Calculated properties

| Crystal | Functional | Remark | Vibrational entropy at 300 K [k_B per atom] | Vibrational zero-point energy [meV per atom] |
|---|---|---|---|---|
| amorphous In82W18 oxide | r²SCAN+rVV10 | a learned potential made the glass | 2.68 | 63.6 |
| amorphous Hf58Sc23Al19 oxide | r²SCAN+rVV10 | a learned potential made the glass | 2.24 | 71.9 |
| amorphous Sb38Ge29Se33 | r²SCAN+rVV10 | a learned potential made the glass | 5.14 | 23.9 |
| melt-quenched amorphous C23H14Si63 (ρ = 2.222 g/cm³) | r²SCAN+rVV10 | a learned potential made the glass | 1.71 | 99.4 |
| melt-quenched amorphous Al2O3–SiO2–Bi2O3 (56.8 mol% Al2O3, 30.5 mol% SiO2, 12.7 mol% Bi2O3) | r²SCAN+rVV10 | a learned potential made the glass | 1.86 | 87.8 |
| melt-quenched amorphous Ta2O5–Bi2O3–GeO2 (46 mol% Ta2O5, 31 mol% Bi2O3, 23 mol% GeO2) | r²SCAN+rVV10 | a learned potential made the glass | 2.75 | 65.9 |
| amorphous Si72H28 at 2.260 g/cm³ | r²SCAN+rVV10 | a learned potential made the glass | 1.98 | 102 |
| melt-quenched amorphous TiO2–La2O3–Al2O3 (68.4 mol% TiO2, 23.7 mol% La2O3, 7.9 mol% Al2O3) | r²SCAN+rVV10 | a learned potential made the glass | 2.37 | 69.0 |